r2SCAN, harmonic gives Pd<sub>3</sub>LaSe<sub>4</sub> (Pm-3n) a first phonon band gap edge ratio from r2SCAN (upper/lower, 1 when there is no gap) of 1, a r2SCAN ZPE of 25.6 meV per atom and a vibrational contribution to the entropy at 298 K using the r²SCAN functional of 311.2 J/(mol K).
r2SCAN, harmonic, at constant volume predicts that Ga<sub>8</sub>Cu<sub>4</sub>Dy (I4/mmm) has a harmonic heat capacity at 298 K by r2SCAN of 312 J/(mol K).
r2SCAN meta-GGA predicts that Pt<sub>2</sub>Co<sub>2</sub>Zr<sub>7</sub> (Imm2) has a convex hull distance ΔE<sub>hull</sub> of 98 meV per atom, an E<sub>coh</sub> of 5.99 eV atom⁻¹, a density of states at the Fermi level of 0.97 per eV per atom, a bare Sommerfeld coefficient of 25.1 mJ/(mol K²), a ρ<sub>calc</sub> of 8.81 g/cc and a formation energy per atom including spin-orbit coupling of -0.470 eV atom⁻¹.
r2SCAN+rVV10 predicts that HfNp<sub>2</sub>Rb<sub>3</sub>S<sub>6</sub> (C2/m) has a convex hull distance ΔE<sub>hull</sub> of 38 meV per atom, an E<sub>coh</sub> of 4.94 eV atom⁻¹, a density of states at the Fermi level of 0.34 per eV per atom, a bare Sommerfeld coefficient of 9.7 mJ/(mol K²), a ρ<sub>calc</sub> of 5.77 g/cc and a formation energy per atom including spin-orbit coupling of -1.763 eV atom⁻¹.
r2SCAN meta-GGA predicts that Pd<sub>8</sub>HfSb<sub>2</sub> (Immm) has a convex hull distance ΔE<sub>hull</sub> of 33 meV per atom, an E<sub>coh</sub> of 4.60 eV atom⁻¹, a density of states at the Fermi level of 0.34 per eV per atom, a bare Sommerfeld coefficient of 8.8 mJ/(mol K²), a ρ<sub>calc</sub> of 11.35 g/cc and a formation energy per atom including spin-orbit coupling of -0.568 eV atom⁻¹.
r2SCAN, quasi-harmonic to first order, at constant pressure, with the electrons' part, if any predicts that Ni<sub>4</sub>YGe<sub>2</sub> (P4<sub>2</sub>/mnm) has a heat capacity at constant pressure at 300 K (r2SCAN) of 170.8 J/(mol K).
r2SCAN meta-GGA gives PdSr<sub>3</sub>NaO<sub>6</sub> (R-3c) a convex hull distance ΔE<sub>hull</sub> of 0.0 meV per atom, an E<sub>coh</sub> of 4.64 eV atom⁻¹, a density of states at the Fermi level of 0.41 per eV per atom, a bare Sommerfeld coefficient of 10.7 mJ/(mol K²) and a ρ<sub>calc</sub> of 5.29 g/cc.
r2SCAN meta-GGA gives NiHfGe (F-43m) a heat capacity at constant volume (50 K) of 15.9 J/(mol K), a heat capacity at constant volume (100 K) of 43.2 J/(mol K), a heat capacity at constant volume (200 K) of 64.2 J/(mol K), a heat capacity at constant volume (298 K) of 69.6 J/(mol K), a heat capacity at constant volume (600 K) of 73.5 J/(mol K) and a heat capacity at constant volume (1000 K) of 74.4 J/(mol K).
r2SCAN meta-GGA predicts that BaCoAuP (P4/nmm) has a convex hull distance ΔE<sub>hull</sub> of 85 meV per atom, an E<sub>coh</sub> of 4.15 eV atom⁻¹, a density of states at the Fermi level of 0.57 per eV per atom, a bare Sommerfeld coefficient of 5.32 mJ/(mol K²), a ρ<sub>calc</sub> of 8.22 g/cc and a formation energy per atom including spin-orbit coupling of -0.758 eV atom⁻¹.
r2SCAN meta-GGA predicts that Au<sub>3</sub>CrTi<sub>4</sub> (P4/mmm) has a convex hull distance ΔE<sub>hull</sub> of 67 meV per atom, an E<sub>coh</sub> of 4.39 eV atom⁻¹, a density of states at the Fermi level of 0.67 per eV per atom, a bare Sommerfeld coefficient of 12.72 mJ/(mol K²), a ρ<sub>calc</sub> of 10.62 g/cc and a formation energy per atom including spin-orbit coupling of -0.357 eV atom⁻¹.
r2SCAN meta-GGA predicts that GaPdMg<sub>6</sub> (I4/mmm) has a convex hull distance ΔE<sub>hull</sub> of 60 meV per atom, an E<sub>coh</sub> of 2.37 eV atom⁻¹, a density of states at the Fermi level of 0.28 per eV per atom, a bare Sommerfeld coefficient of 5.36 mJ/(mol K²) and a ρ<sub>calc</sub> of 3.41 g/cc.
r2SCAN+rVV10 gives amorphous In46Zn35Sn19 oxide (remark: a learned potential made the glass) a vibrational entropy at 300 K of 2.68 k_B per atom and a vibrational zero-point energy of 60.8 meV per atom.
PET-MAD, harmonic, at constant volume, on a structure that the potential relaxed and DFT didn't gives TaPtTe3 (C2/m) a harmonic heat capacity at 298 K by a learned potential of 121.5 J/(mol K).
r2SCAN+rVV10 gives La<sub>2</sub>GeS (R-3m) a convex hull distance ΔE<sub>hull</sub> of 37 meV per atom, an E<sub>coh</sub> of 5.62 eV atom⁻¹, a density of states at the Fermi level of 0.23 per eV per atom, a bare Sommerfeld coefficient of 2.12 mJ/(mol K²) and a ρ<sub>calc</sub> of 5.63 g/cc.
r2SCAN+rVV10, harmonic, at constant volume predicts that Hg<sub>2</sub>K<sub>4</sub>PoSe (I4<sub>1</sub>/amd) has a harmonic heat capacity at 298 K by r2SCAN of 196.0 J/(mol K).
r2SCAN meta-GGA predicts that Ga<sub>3</sub>CuPd<sub>4</sub>Ba<sub>2</sub> (P-4m2) has a convex hull distance ΔE<sub>hull</sub> of 74 meV per atom, an E<sub>coh</sub> of 3.89 eV atom⁻¹, a density of states at the Fermi level of 0.49 per eV per atom, a bare Sommerfeld coefficient of 11.5 mJ/(mol K²) and a ρ<sub>calc</sub> of 7.74 g/cc.